Simulation summary

r²SCAN predicts that a chemically disordered alloy of Zn0.857Mg0.143V2O6 in C2/m has an atomic volume of 11 Å³ per atom.